α-cesium tin iodide by SevenNet-0+D3(BJ) (machine-learned potential) → volume of the unit cell 233.6 Å³, number of atoms in the cell 5, volume per atom 46.71 Å³
orthorhombic Cd2SSe3Zn2 [Amm2] by CAM-B3LYP → volume of the conventional unit cell 402.0 Å³, number of formula units Z 2, volume per atom 25.13 Å³
tetragonal B2GeMgN4 [I-42m] by CHGNet 0.3.0 (machine-learned potential) → unit cell volume (Z = 2) 137.4 Å³
TiW3 [Fm-3m] by PBEsol → unit cell volume (16 atoms) 248.1 Å³
tetragonal AgAu6 [P4/mmm] by EAM (force field) → cell volume V 126.5 Å³, number of atoms in the cell 7
orthorhombic Cu5In2 [Cccm] by r2SCAN+rVV10 → volume of the conventional unit cell (Z = 4) 399.7 Å³
tetragonal cobalt dioxide [I-42d] by r2SCAN+U → unit cell volume 229.6 Å³, number of atoms in the cell 12
rock-salt niobium nitride by MS-B86bl → conventional cell volume (8 atoms) 85.53 Å³, volume per atom 10.69 Å³
Y4Pd3Al [Pmm2] by r2SCAN → unit cell volume (Z = 1) 184.6 Å³
CsMnThS3 [Cmcm] by r2SCAN+rVV10 → unit cell volume 673.0 Å³, number of atoms in the cell 24
orthorhombic GdGe2Pd [Cmcm] by r2SCAN → unit-cell volume 315.5 Å³, number of atoms in the cell 16
cubic CrF6KNa2 [Fm-3m] by SevenNet-l3i5 (machine-learned potential) → cell volume V 679.0 Å³, number of formula units Z 4
cubic Ba2Rb2Te3 [I2_13] by r2SCAN+rVV10 → unit-cell volume 1156 Å³, number of formula units Z 4
hexagonal Al4CoSr [P6/mmm] by r2SCAN → volume of the conventional unit cell (36 atoms) 691.9 Å³, volume per atom 19.22 Å³
CuAu-ordered AlAs2Ga [P-4m2] by r2SCAN → unit cell volume 91.28 Å³, number of formula units Z 1
monoclinic As24Ga31OsSb8 [Cm] by r2SCAN+rVV10 → unit cell volume (128 atoms) 3059 Å³
orthorhombic BaLaMnO6Y [Cmcm] by r2SCAN+U → cell volume V (40 atoms) 587.2 Å³
hexagonal AgCu3Ni2 [P6/mmm] by PET-OMat-S (machine-learned potential) → unit cell volume (6 atoms) 79.60 Å³
tetragonal NbPd4Ta3 [I4/mmm] by SevenNet-0 (machine-learned potential) → volume of the conventional unit cell 265.1 Å³, number of formula units Z 2, volume per atom 16.57 Å³
orthorhombic nickel diantimonide [Pnnm] by LDA → conventional cell volume 121.9 Å³, number of atoms in the cell 6
hexagonal As2PSr3 [P-62m] by PBEsol → cell volume (12 atoms) 349.5 Å³
orthorhombic B3N4Sc [Pmm2] by PBE+D3(BJ) → unit cell volume (8 atoms) 79.22 Å³
In8Te2Se3S3 [P3m1] by PET-MAD-S 1.6+D3(BJ) (machine-learned potential) → conventional cell volume (16 atoms) 474.2 Å³, volume per atom 29.64 Å³
BSe [R3m] by LDA → volume of the unit cell (hexagonal axes, Z = 6) 187.2 Å³